{"formula": "MoP₅O₁₅", "sg": "P2₁/m", "xc": "r2SCAN+U+rVV10", "molybdenum electric field gradient (Vzz) [×10²¹ V/m²]": 10.4, "asymmetry parameter of the electric field gradient at Mo": 1, "absolute value of the nuclear quadrupole coupling constant of molybdenum [MHz]": 5.53, "highest Mo NQR frequency [MHz]": 1.47}
{"formula": "CuCoMnSe₃", "sg": "P2₁/m", "xc": "r2SCAN+rVV10", "copper electric field gradient (Vzz) [×10²¹ V/m²]": 1.54, "asymmetry parameter of the electric field gradient at Cu": 0.88, "absolute value of the nuclear quadrupole coupling constant of copper [MHz]": 8.20, "highest Cu NQR frequency [MHz]": 4.60, "cobalt electric field gradient (Vzz) [×10²¹ V/m²]": 5.09, "asymmetry parameter of the electric field gradient at Co": 0.33}
{"formula": "Y₃CuGa₃Si₂", "sg": "P6̄2m", "xc": "DFT-r2SCAN", "yttrium electric field gradient (Vzz) [×10²¹ V/m²]": 3.23, "asymmetry parameter of the electric field gradient at Y": 0.57, "copper electric field gradient (Vzz) [×10²¹ V/m²]": -2.00, "asymmetry parameter of the electric field gradient at Cu": 0.00, "absolute value of the nuclear quadrupole coupling constant of copper [MHz]": 10.6, "highest Cu NQR frequency [MHz]": 5.32}
{"formula": "BaPdN", "sg": "P4₂/mmc", "xc": "DFT-r2SCAN", "barium electric field gradient (Vzz) [×10²¹ V/m²]": -12.7, "asymmetry parameter of the electric field gradient at Ba": 0.00, "absolute value of the nuclear quadrupole coupling constant of barium [MHz]": 72.4, "highest Ba NQR frequency [MHz]": 36.2, "nitrogen electric field gradient (Vzz) [×10²¹ V/m²]": -0.67, "asymmetry parameter of the electric field gradient at N": 0.46}
{"formula": "Mg₂Cu₃Au₄", "sg": "C2/m", "xc": "DFT-r2SCAN", "magnesium electric field gradient (Vzz) [×10²¹ V/m²]": 0.64, "asymmetry parameter of the electric field gradient at Mg": 0.15, "absolute value of the nuclear quadrupole coupling constant of magnesium [MHz]": 3.08, "highest Mg NQR frequency [MHz]": 0.921}
{"formula": "Y6InGe2Te3", "sg": "C2/m", "xc": "r2SCAN+rVV10", "indium electric field gradient (Vzz) [×10²¹ V/m²]": 12.8, "asymmetry parameter of the electric field gradient at In": 0.61, "absolute value of the nuclear quadrupole coupling constant of indium [MHz]": 239, "highest In NQR frequency [MHz]": 38.6, "germanium electric field gradient (Vzz) [×10²¹ V/m²]": 1.00, "asymmetry parameter of the electric field gradient at Ge": 0.88}
{"formula": "ordered CsI₀.₅Br₀.₅", "sg": "R3̄m", "xc": "r2SCAN+rVV10", "cesium electric field gradient (Vzz) [×10²¹ V/m²]": 0.22, "asymmetry parameter of the electric field gradient at Cs": 0.00, "absolute value of the nuclear quadrupole coupling constant of cesium [MHz]": 0.018, "highest Cs NQR frequency [MHz]": 0.004, "iodine electric field gradient (Vzz) [×10²¹ V/m²]": 1.67, "asymmetry parameter of the electric field gradient at I": 0.00}
{"formula": "La₂Ni₃PtGa₄", "sg": "P4̄m2", "xc": "DFT-r2SCAN", "lanthanum electric field gradient (Vzz) [×10²¹ V/m²]": 2.73, "asymmetry parameter of the electric field gradient at La": 0.36, "absolute value of the nuclear quadrupole coupling constant of lanthanum [MHz]": 13.6, "highest La NQR frequency [MHz]": 2.88}
{"formula": "MnPd₆Ag₃", "sg": "P2₁/m", "xc": "DFT-r2SCAN", "manganese electric field gradient (Vzz) [×10²¹ V/m²]": -0.80, "asymmetry parameter of the electric field gradient at Mn": 0.22, "absolute value of the nuclear quadrupole coupling constant of manganese [MHz]": 6.35, "highest Mn NQR frequency [MHz]": 1.89}
{"formula": "BiAtCl₄", "sg": "C2/c", "xc": "r2SCAN+rVV10", "bismuth electric field gradient (Vzz) [×10²¹ V/m²]": -4.79, "asymmetry parameter of the electric field gradient at Bi": 0.89, "absolute value of the nuclear quadrupole coupling constant of bismuth [MHz]": 48.9, "highest Bi NQR frequency [MHz]": 7.60, "astatine electric field gradient (Vzz) [×10²¹ V/m²]": 436, "asymmetry parameter of the electric field gradient at At": 0.00}
{"formula": "LuScIn", "sg": "P6₃/mmc", "xc": "DFT-r2SCAN", "lutetium electric field gradient (Vzz) [×10²¹ V/m²]": -6.82, "asymmetry parameter of the electric field gradient at Lu": 0.00, "absolute value of the nuclear quadrupole coupling constant of lutetium [MHz]": 576, "highest Lu NQR frequency [MHz]": 123, "scandium electric field gradient (Vzz) [×10²¹ V/m²]": 1.92, "asymmetry parameter of the electric field gradient at Sc": 0.00}
{"formula": "CuCoCrF₆", "sg": "P3̄1c", "xc": "r2SCAN+U", "copper electric field gradient (Vzz) [×10²¹ V/m²]": -0.33, "asymmetry parameter of the electric field gradient at Cu": 0.00, "absolute value of the nuclear quadrupole coupling constant of copper [MHz]": 1.78, "highest Cu NQR frequency [MHz]": 0.889, "cobalt electric field gradient (Vzz) [×10²¹ V/m²]": 9.38, "asymmetry parameter of the electric field gradient at Co": 0.00}
{"formula": "C₁₆H₁₄BrNO₂S₂", "sg": "P1̄", "xc": "r2SCAN+rVV10", "nitrogen electric field gradient (Vzz) [×10²¹ V/m²]": -7.51, "asymmetry parameter of the electric field gradient at N": 0.15, "absolute value of the nuclear quadrupole coupling constant of nitrogen [MHz]": 3.71, "highest N NQR frequency [MHz]": 2.92, "bromine electric field gradient (Vzz) [×10²¹ V/m²]": 74.7, "asymmetry parameter of the electric field gradient at Br": 0.09}
{"formula": "La₂MgRh₃Ga₄", "sg": "P4̄m2", "xc": "DFT-r2SCAN", "lanthanum electric field gradient (Vzz) [×10²¹ V/m²]": 5.10, "asymmetry parameter of the electric field gradient at La": 0.01, "absolute value of the nuclear quadrupole coupling constant of lanthanum [MHz]": 25.4, "highest La NQR frequency [MHz]": 5.45, "magnesium electric field gradient (Vzz) [×10²¹ V/m²]": 0.20, "asymmetry parameter of the electric field gradient at Mg": 0.00}
{"formula": "La₂Ga₂Ge", "sg": "C2/m", "xc": "DFT-r2SCAN", "germanium electric field gradient (Vzz) [×10²¹ V/m²]": -8.33, "asymmetry parameter of the electric field gradient at Ge": 0.14, "absolute value of the nuclear quadrupole coupling constant of germanium [MHz]": 39.5, "highest Ge NQR frequency [MHz]": 6.57}
{"formula": "GaCrRhO6", "sg": "P42nm", "xc": "DFT-r2SCAN", "gallium electric field gradient (Vzz) [×10²¹ V/m²]": 2.12, "asymmetry parameter of the electric field gradient at Ga": 0.88, "absolute value of the nuclear quadrupole coupling constant of gallium [MHz]": 8.75, "highest Ga NQR frequency [MHz]": 4.91, "chromium electric field gradient (Vzz) [×10²¹ V/m²]": -5.81, "asymmetry parameter of the electric field gradient at Cr": 0.93}
{"formula": "W₈Ru", "sg": "I4/mmm", "xc": "DFT-r2SCAN", "ruthenium electric field gradient (Vzz) [×10²¹ V/m²]": 6.69, "asymmetry parameter of the electric field gradient at Ru": 0.00, "absolute value of the nuclear quadrupole coupling constant of ruthenium [MHz]": 74.4, "highest Ru NQR frequency [MHz]": 22.3}
{"formula": "Sr₂YZrAs₄", "sg": "P2/m", "xc": "r2SCAN+rVV10", "yttrium electric field gradient (Vzz) [×10²¹ V/m²]": 0.80, "asymmetry parameter of the electric field gradient at Y": 0.68, "zirconium electric field gradient (Vzz) [×10²¹ V/m²]": -1.81, "asymmetry parameter of the electric field gradient at Zr": 0.42, "absolute value of the nuclear quadrupole coupling constant of zirconium [MHz]": 7.68, "highest Zr NQR frequency [MHz]": 2.23}
{"formula": "Rb₃Y₂ZrS₆", "sg": "C2/m", "xc": "r2SCAN+rVV10", "yttrium electric field gradient (Vzz) [×10²¹ V/m²]": 1.35, "asymmetry parameter of the electric field gradient at Y": 0.05, "zirconium electric field gradient (Vzz) [×10²¹ V/m²]": 0.39, "asymmetry parameter of the electric field gradient at Zr": 0.22, "absolute value of the nuclear quadrupole coupling constant of zirconium [MHz]": 1.65, "highest Zr NQR frequency [MHz]": 0.491}
{"formula": "CuGa₂AsSe₂", "sg": "Cmc2₁", "xc": "DFT-r2SCAN", "selenium electric field gradient (Vzz) [×10²¹ V/m²]": -13.9, "asymmetry parameter of the electric field gradient at Se": 0.19}
{"formula": "LiMn(CO₃)(SO₄)", "sg": "P2₁", "xc": "r2SCAN+U", "lithium electric field gradient (Vzz) [×10²¹ V/m²]": 0.154, "asymmetry parameter of the electric field gradient at Li": 0.94, "absolute value of the nuclear quadrupole coupling constant of lithium [MHz]": 0.149, "highest Li NQR frequency [MHz]": 0.085, "manganese electric field gradient (Vzz) [×10²¹ V/m²]": 3.69, "asymmetry parameter of the electric field gradient at Mn": 0.89}
{"formula": "Y₂MnPt₄Ga₃", "sg": "P4̄m2", "xc": "DFT-r2SCAN", "yttrium electric field gradient (Vzz) [×10²¹ V/m²]": 4.63, "asymmetry parameter of the electric field gradient at Y": 0.30, "manganese electric field gradient (Vzz) [×10²¹ V/m²]": -1.83, "asymmetry parameter of the electric field gradient at Mn": 0.00, "absolute value of the nuclear quadrupole coupling constant of manganese [MHz]": 14.6, "highest Mn NQR frequency [MHz]": 4.37}
{"formula": "Sc₂AgAl₃", "sg": "P6̄m2", "xc": "DFT-r2SCAN", "scandium electric field gradient (Vzz) [×10²¹ V/m²]": -2.73, "asymmetry parameter of the electric field gradient at Sc": 0.00, "absolute value of the nuclear quadrupole coupling constant of scandium [MHz]": 14.5, "highest Sc NQR frequency [MHz]": 3.11, "silver electric field gradient (Vzz) [×10²¹ V/m²]": 8.35, "asymmetry parameter of the electric field gradient at Ag": 0.00}
{"formula": "Mg₈Zr", "sg": "I4/mmm", "xc": "DFT-r2SCAN", "zirconium electric field gradient (Vzz) [×10²¹ V/m²]": -6.63, "asymmetry parameter of the electric field gradient at Zr": 0.00, "absolute value of the nuclear quadrupole coupling constant of zirconium [MHz]": 28.2, "highest Zr NQR frequency [MHz]": 8.46}